First-principles data

monoclinic InZnAgTe₃ (No. 8), iron-on-zinc substitution by r2SCAN+rVV10 with HSE06 band edges => (0/1−) defect level above the top of the valence band 0.89 eV, (0/1−) defect level below the bottom of the conduction band 0.13 eV
amorphous Si2N2O, W on Si's site, mean over sites by HSE06 (remark: this method failed its lab check in oxides; a learned potential made the glass) => (2+/1+) defect level above the top of the valence band 0.45 eV, (2+/1+) defect level below the bottom of the conduction band 4.23 eV, (1+/0) defect level above the top of the valence band 1.82 eV, (1+/0) defect level below the bottom of the conduction band 2.87 eV, (0/1−) defect level above the top of the valence band 3.18 eV, (0/1−) defect level below the bottom of the conduction band 1.51 eV
rhombohedral yttrium cyanamide (Y₂(CN₂)₃) (No. 167), magnesium-on-yttrium substitution by r2SCAN with HSE06 band edges (remark: further charges may be stable) => (0/1−) defect level above the top of the valence band 1.26 eV, (0/1−) defect level below the bottom of the conduction band 3.96 eV
double perovskite TaInSr₂O₆, interstitial hydrogen by HSE06 => (1+/1−) defect level above the top of the valence band 4.36 eV, (1+/1−) defect level below the bottom of the conduction band 1.49 eV
wurtzite gallium mononitride (No. 186), complex formed by a carbon-on-gallium substitution and a tin-on-gallium substitution by r2SCAN => (2+/0) defect level above the top of the valence band 1.58 eV
cubic AlIn₃Sb₄ (No. 215), oxygen-on-antimony substitution by HSE06 => (1+/1−) defect level above the top of the valence band 0.38 eV, (1+/1−) defect level below the bottom of the conduction band 0.46 eV
monoclinic bismuth pyrotitanate (Bi₂Ti₂O₇) (No. 12), tin-on-bismuth substitution by r2SCAN with HSE06 band edges => (1+/1−) defect level above the top of the valence band 2.45 eV, (1+/1−) defect level below the bottom of the conduction band 1.40 eV
altaite (lead monotelluride), tellurium self-interstitial by r2SCAN+rVV10 with HSE06 band edges (remark: further charges may be stable) => (2+/0) defect level above the top of the valence band 0.19 eV, (2+/0) defect level below the bottom of the conduction band 0.96 eV